Calculated properties

With r2SCAN, we obtain for W<sub>2</sub>Ga<sub>2</sub>Al<sub>7</sub> in C2/m an imaginary part of the dielectric constant due to interband transitions at 0.5 eV of 33, an imaginary part of the dielectric constant due to interband transitions at 0.75 eV of 20, an imaginary part of the dielectric constant due to interband transitions at 1 eV of 18, an imaginary part of the dielectric constant due to interband transitions at 1.25 eV of 21, an imaginary part of the dielectric constant due to interband transitions at 1.5 eV of 21 and an imaginary part of the dielectric constant due to interband transitions at 2 eV of 18.

Calculations on niobium tin carbide MAX phase in P6<sub>3</sub>/mmc with r2SCAN yield an imaginary part of the dielectric constant due to interband transitions at 0.5 eV of 36, an imaginary part of the dielectric constant due to interband transitions at 0.75 eV of 49, an imaginary part of the dielectric constant due to interband transitions at 1 eV of 38, an imaginary part of the dielectric constant due to interband transitions at 1.25 eV of 30, an imaginary part of the dielectric constant due to interband transitions at 1.5 eV of 23 and an imaginary part of the dielectric constant due to interband transitions at 2 eV of 15.

Calculations on Ti6Ge2Si in P-62m with r2SCAN yield an imaginary part of the dielectric constant due to interband transitions at 3 eV of 20 and an imaginary part of the dielectric constant due to interband transitions at 5 eV of 10.

With r2SCAN, we obtain for Nb2CrMn3 in R-3m an imaginary part of the dielectric constant due to interband transitions at 0.5 eV of 70, an imaginary part of the dielectric constant due to interband transitions at 0.75 eV of 46, an imaginary part of the dielectric constant due to interband transitions at 1 eV of 37, an imaginary part of the dielectric constant due to interband transitions at 1.25 eV of 39, an imaginary part of the dielectric constant due to interband transitions at 1.5 eV of 36 and an imaginary part of the dielectric constant due to interband transitions at 2 eV of 31.

Calculations on Ti<sub>6</sub>C<sub>5</sub> in C2/m with r2SCAN yield an imaginary part of the dielectric constant due to interband transitions at 0.5 eV of 25, an imaginary part of the dielectric constant due to interband transitions at 0.75 eV of 25, an imaginary part of the dielectric constant due to interband transitions at 1 eV of 22, an imaginary part of the dielectric constant due to interband transitions at 1.25 eV of 16, an imaginary part of the dielectric constant due to interband transitions at 1.5 eV of 16 and an imaginary part of the dielectric constant due to interband transitions at 2 eV of 19.

With r2SCAN, we obtain for ScNiRuGa in F-43m an imaginary part of the dielectric constant due to interband transitions at 3 eV of 17 and an imaginary part of the dielectric constant due to interband transitions at 5 eV of 15.

With r2SCAN, we obtain for NiPd5Se8 in F-43m an imaginary part of the dielectric constant due to interband transitions at 0.5 eV of 52, an imaginary part of the dielectric constant due to interband transitions at 0.75 eV of 45, an imaginary part of the dielectric constant due to interband transitions at 1 eV of 34, an imaginary part of the dielectric constant due to interband transitions at 1.25 eV of 37, an imaginary part of the dielectric constant due to interband transitions at 1.5 eV of 30 and an imaginary part of the dielectric constant due to interband transitions at 2 eV of 17.

Calculations on YAu<sub>7</sub>Zn<sub>5</sub> in Imm2 with r2SCAN yield an imaginary part of the dielectric constant due to interband transitions at 3 eV of 7.3 and an imaginary part of the dielectric constant due to interband transitions at 5 eV of 5.2.

Calculations on CaAuGa5 in P4/mmm with r2SCAN yield an imaginary part of the dielectric constant due to interband transitions at 3 eV of 12 and an imaginary part of the dielectric constant due to interband transitions at 5 eV of 5.1.

Calculations on CaYbAgSi3 in Fmmm with r2SCAN yield an imaginary part of the dielectric constant due to interband transitions at 0.5 eV of 31, an imaginary part of the dielectric constant due to interband transitions at 0.75 eV of 19, an imaginary part of the dielectric constant due to interband transitions at 1 eV of 14, an imaginary part of the dielectric constant due to interband transitions at 1.25 eV of 15, an imaginary part of the dielectric constant due to interband transitions at 1.5 eV of 14 and an imaginary part of the dielectric constant due to interband transitions at 2 eV of 13.

Calculations on Sr<sub>2</sub>Sb in I4/mmm with r²SCAN+rVV10 yield an imaginary part of the dielectric constant due to interband transitions at 3 eV of 14 and an imaginary part of the dielectric constant due to interband transitions at 5 eV of 5.2.

Calculations on Ni<sub>2</sub>InSn<sub>2</sub> in Pmmn with r2SCAN yield an imaginary part of the dielectric constant due to interband transitions at 0.5 eV of 47, an imaginary part of the dielectric constant due to interband transitions at 0.75 eV of 47, an imaginary part of the dielectric constant due to interband transitions at 1 eV of 42, an imaginary part of the dielectric constant due to interband transitions at 1.25 eV of 37, an imaginary part of the dielectric constant due to interband transitions at 1.5 eV of 31 and an imaginary part of the dielectric constant due to interband transitions at 2 eV of 23.

Calculations on Tm<sub>2</sub>In in P6<sub>3</sub>/mmc with r2SCAN yield an imaginary part of the dielectric constant due to interband transitions at 3 eV of 10 and an imaginary part of the dielectric constant due to interband transitions at 5 eV of 7.9.

With r2SCAN, we obtain for ScZrMo2C3 in Cm an imaginary part of the dielectric constant due to interband transitions at 0.5 eV of 38, an imaginary part of the dielectric constant due to interband transitions at 0.75 eV of 41, an imaginary part of the dielectric constant due to interband transitions at 1 eV of 26, an imaginary part of the dielectric constant due to interband transitions at 1.25 eV of 22, an imaginary part of the dielectric constant due to interband transitions at 1.5 eV of 22 and an imaginary part of the dielectric constant due to interband transitions at 2 eV of 21.

With r2SCAN, we obtain for Pt<sub>3</sub>Zn<sub>3</sub>Ga in R-3m an imaginary part of the dielectric constant due to interband transitions at 0.5 eV of 118, an imaginary part of the dielectric constant due to interband transitions at 0.75 eV of 98, an imaginary part of the dielectric constant due to interband transitions at 1 eV of 41, an imaginary part of the dielectric constant due to interband transitions at 1.25 eV of 21, an imaginary part of the dielectric constant due to interband transitions at 1.5 eV of 17 and an imaginary part of the dielectric constant due to interband transitions at 2 eV of 11.

Calculations on MoRh<sub>6</sub>Pt<sub>2</sub> in C2/m with r2SCAN yield an imaginary part of the dielectric constant due to interband transitions at 0.5 eV of 239, an imaginary part of the dielectric constant due to interband transitions at 0.75 eV of 144, an imaginary part of the dielectric constant due to interband transitions at 1 eV of 100, an imaginary part of the dielectric constant due to interband transitions at 1.25 eV of 72, an imaginary part of the dielectric constant due to interband transitions at 1.5 eV of 60 and an imaginary part of the dielectric constant due to interband transitions at 2 eV of 37.

With r²SCAN+rVV10, we obtain for PtTe<sub>2</sub>Se<sub>2</sub> in C2/m an imaginary part of the dielectric constant due to interband transitions at 3 eV of 11 and an imaginary part of the dielectric constant due to interband transitions at 5 eV of 6.2.

Calculations on Sc<sub>6</sub>Sb<sub>3</sub>AsSe<sub>2</sub> in C2/m with r2SCAN yield an imaginary part of the dielectric constant due to interband transitions at 3 eV of 11 and an imaginary part of the dielectric constant due to interband transitions at 5 eV of 8.0.

Calculations on B2PrRu2 in Fddd with r2SCAN yield an imaginary part of the dielectric constant due to interband transitions at 3 eV of 14 and an imaginary part of the dielectric constant due to interband transitions at 5 eV of 9.2.

Calculations on La<sub>3</sub>SnSb<sub>2</sub> in Immm with r²SCAN+rVV10 yield an imaginary part of the dielectric constant due to interband transitions at 0.5 eV of 15, an imaginary part of the dielectric constant due to interband transitions at 0.75 eV of 15, an imaginary part of the dielectric constant due to interband transitions at 1 eV of 14, an imaginary part of the dielectric constant due to interband transitions at 1.25 eV of 10, an imaginary part of the dielectric constant due to interband transitions at 1.5 eV of 9.6 and an imaginary part of the dielectric constant due to interband transitions at 2 eV of 8.7.

Calculations on Y<sub>4</sub>IrIn<sub>3</sub> in P4/mmm with r2SCAN yield an imaginary part of the dielectric constant due to interband transitions at 0.5 eV of 53, an imaginary part of the dielectric constant due to interband transitions at 0.75 eV of 36, an imaginary part of the dielectric constant due to interband transitions at 1 eV of 29, an imaginary part of the dielectric constant due to interband transitions at 1.25 eV of 26, an imaginary part of the dielectric constant due to interband transitions at 1.5 eV of 21 and an imaginary part of the dielectric constant due to interband transitions at 2 eV of 16.

With r2SCAN, we obtain for Ca<sub>3</sub>Ni<sub>4</sub>Ga<sub>4</sub> in I-43m an imaginary part of the dielectric constant due to interband transitions at 0.5 eV of 85, an imaginary part of the dielectric constant due to interband transitions at 0.75 eV of 73, an imaginary part of the dielectric constant due to interband transitions at 1 eV of 38, an imaginary part of the dielectric constant due to interband transitions at 1.25 eV of 27, an imaginary part of the dielectric constant due to interband transitions at 1.5 eV of 18 and an imaginary part of the dielectric constant due to interband transitions at 2 eV of 14.

With r2SCAN, we obtain for Ba<sub>2</sub>Pd<sub>3</sub>AgGe<sub>4</sub> in P-4m2 an imaginary part of the dielectric constant due to interband transitions at 3 eV of 4.8 and an imaginary part of the dielectric constant due to interband transitions at 5 eV of 6.2.

With r2SCAN, we obtain for SrPd<sub>5</sub>P<sub>2</sub> in Immm an imaginary part of the dielectric constant due to interband transitions at 3 eV of 9.2 and an imaginary part of the dielectric constant due to interband transitions at 5 eV of 5.0.